Simulation summary

Q: What does Boltzmann equation in the hybrid HSE06 give for Mo2O3 [R-3c]?
A: The wave-like tunneling fraction of κL at 300 K from the Boltzmann transport equation with HSE06 is 0.48 % and the average fractional linewidth Γ/ω at T = 300 K from the HSE06 phonon BTE is 0.39 %.